{"compound": "VLi₂KS₄", "space_group": "Ama2, no. 40", "method": "r2SCAN+rVV10", "mean Bader basin volume (K) [Å³]": 24.0, "mean Bader basin volume (Li) [Å³]": 3.5, "mean Bader basin volume (V) [Å³]": 9.6, "mean Bader basin volume (S) [Å³]": 37.7}
{"compound": "C₅H₅NIBr", "space_group": "P1̄, no. 2", "method": "r2SCAN+rVV10", "mean Bader basin volume (C) [Å³]": 10.6, "mean Bader basin volume (H) [Å³]": 5.4, "mean Bader basin volume (N) [Å³]": 13.6, "mean Bader basin volume (I) [Å³]": 53.2, "mean Bader basin volume (Br) [Å³]": 36.5}
{"compound": "AlLi₂Br₅", "space_group": "Pnnm, no. 58", "method": "r2SCAN+rVV10", "mean Bader basin volume (Li) [Å³]": 4.1, "mean Bader basin volume (Al) [Å³]": 5.3, "mean Bader basin volume (Br) [Å³]": 43.5}
{"compound": "Pt₂TmB", "space_group": "P6₂22, no. 180", "method": "r²SCAN", "mean Bader basin volume (Tm) [Å³]": 14.0, "mean Bader basin volume (Pt) [Å³]": 21.3, "mean Bader basin volume (B) [Å³]": 6.7}
{"compound": "Sn₃AgPt₄La₂", "space_group": "P4̄m2, no. 115", "method": "r²SCAN", "mean Bader basin volume (La) [Å³]": 22.7, "mean Bader basin volume (Pt) [Å³]": 25.2, "mean Bader basin volume (Ag) [Å³]": 18.8, "mean Bader basin volume (Sn) [Å³]": 19.6}
{"compound": "pentasodium aluminate (Na₅AlO₄)", "space_group": "Pbca, no. 61", "method": "r²SCAN", "mean Bader basin volume (Na) [Å³]": 9.0, "mean Bader basin volume (Al) [Å³]": 3.6, "mean Bader basin volume (O) [Å³]": 20.8}
{"compound": "ordered MgHf₀.₅Zr₀.₅", "space_group": "P4mm, no. 99", "method": "r²SCAN", "mean Bader basin volume (Mg) [Å³]": 17.2, "mean Bader basin volume (Hf) [Å³]": 31.6, "mean Bader basin volume (Zr) [Å³]": 25.0}
{"compound": "YBC", "space_group": "C2/m, no. 12", "method": "r²SCAN", "mean Bader basin volume (Y) [Å³]": 14.2, "mean Bader basin volume (B) [Å³]": 10.4, "mean Bader basin volume (C) [Å³]": 17.7}
{"compound": "NbSc₂C₂", "space_group": "R3̄m, no. 166", "method": "r²SCAN", "mean Bader basin volume (Sc) [Å³]": 15.7, "mean Bader basin volume (Nb) [Å³]": 11.3, "mean Bader basin volume (C) [Å³]": 14.7}
{"compound": "Rh₂Ni₃Nb₃", "space_group": "Pmmm, no. 47", "method": "r²SCAN", "mean Bader basin volume (Nb) [Å³]": 13.3, "mean Bader basin volume (Ni) [Å³]": 12.5, "mean Bader basin volume (Rh) [Å³]": 17.0}
{"compound": "Bi₄InCa", "space_group": "Cmcm, no. 63", "method": "r2SCAN+rVV10", "mean Bader basin volume (Ca) [Å³]": 15.6, "mean Bader basin volume (In) [Å³]": 29.2, "mean Bader basin volume (Bi) [Å³]": 35.9}
{"compound": "VAl₂Cl₈", "space_group": "C2/c, no. 15", "method": "r2SCAN+U+rVV10", "mean Bader basin volume (Al) [Å³]": 4.6, "mean Bader basin volume (V) [Å³]": 11.5, "mean Bader basin volume (Cl) [Å³]": 31.8}
{"compound": "RbBeBr3", "space_group": "C2/m", "method": "r2SCAN+rVV10", "mean Bader basin volume (Rb) [Å³]": 28.6, "mean Bader basin volume (Be) [Å³]": 2.1, "mean Bader basin volume (Br) [Å³]": 38.9}
{"compound": "Sn₄PtIrBa₂", "space_group": "Amm2, no. 38", "method": "r²SCAN", "mean Bader basin volume (Ba) [Å³]": 28.0, "mean Bader basin volume (Ir) [Å³]": 26.6, "mean Bader basin volume (Pt) [Å³]": 26.7, "mean Bader basin volume (Sn) [Å³]": 27.0}
{"compound": "Fe₂RaS₃", "space_group": "Amm2, no. 38", "method": "r²SCAN", "mean Bader basin volume (Ra) [Å³]": 31.4, "mean Bader basin volume (Fe) [Å³]": 11.7, "mean Bader basin volume (S) [Å³]": 28.3}
{"compound": "Ni₂BiTe₃", "space_group": "R3̄m, no. 166", "method": "r2SCAN+rVV10", "mean Bader basin volume (Bi) [Å³]": 29.3, "mean Bader basin volume (Ni) [Å³]": 12.7, "mean Bader basin volume (Te) [Å³]": 29.6}